Within r²SCAN+D3(BJ)-ATM, SrCaBi2O6 (R3) is found to have a ΔHf of -2.05 eV/atom.
NbPd (Pmma) was studied in r²SCAN+SOC, where its ΔHf equals -0.27 eV/atom.
CsAu3Sn (Pm-3m) was studied in r²SCAN+rVV10, where its ΔHf equals -0.11 eV/atom.
cyanochroite (K2Cu(SO4)2·6H2O) was studied in r²SCAN+U, where its ΔHf equals -1.39 eV/atom.
Zr6Bi2SbO6 (Fmmm) was studied in PBEsol (remark: doubtful: it relaxed to a cell whose proportions differ from the given one's by over 8%), where its ΔHf equals -2.31 eV/atom.
Within r2SCAN, CeAgNSe (P4/nmm) is found to have a ΔHf of -1.25 eV/atom.
Within SCAN+rVV10, Ba2LaSbO6 (Fm-3m) is found to have a ΔHf of -2.99 eV/atom.
Within r²SCAN+rVV10, C10H12CoNO7P (P-1) is found to have a ΔHf of -0.62 eV/atom.
Within r²SCAN+U+rVV10, HgMn4Br8 (R-3m) is found to have a ΔHf of -1.09 eV/atom.
Within r2SCAN, FeRhIrZn (F-43m) is found to have a ΔHf of -0.33 eV/atom.
La2Pd2In (Immm) was studied in r2SCAN, where its ΔHf equals -0.85 eV/atom.
Rb3ZnH5 (I4/mcm) was studied in r2SCAN, where its ΔHf equals -0.31 eV/atom.
Within r2SCAN, Ca3V2Cu2P4 (P-3m1) is found to have a ΔHf of -0.98 eV/atom.
CrReO4 (C2/m) was studied in r²SCAN+U, where its ΔHf equals -2.05 eV/atom.
Pb3Bi2Po2S4 (R-3m) was studied in r²SCAN+rVV10, where its ΔHf equals -0.48 eV/atom.
Within r2SCAN, ordered In0.4Ga0.2Al0.4N (R3m) is found to have a ΔHf of -0.70 eV/atom.
Cd3Be2S5 (Imm2) was studied in PBEsol, where its ΔHf equals -0.75 eV/atom.
C8H9BrN2O3 (P-1) was studied in r²SCAN+D4, where its ΔHf equals -0.38 eV/atom.
Within r²SCAN+rVV10, corrected for spin-orbit coupling, alpha-As2Te3 (C2/m) is found to have a ΔHf of 0.00 eV/atom. As measured, it has a formation enthalpy of -9 kcal/mol, or -0.0781 eV/atom (298 K).
RaV2O6 (C222) was studied in r2SCAN, where its ΔHf equals -2.82 eV/atom.
Na3Yb2CrO6 (C2/m) was studied in r²SCAN+U, where its ΔHf equals -2.64 eV/atom.
Zn3O2Se (P42/mnm) was studied in r²SCAN+rVV10, where its ΔHf equals -1.27 eV/atom.
Within r²SCAN+U+rVV10, FeSnO(BO3) (Pnma) is found to have a ΔHf of -1.98 eV/atom.
Within r2SCAN, CuInZrSeS2 (Cmcm) is found to have a ΔHf of -1.05 eV/atom.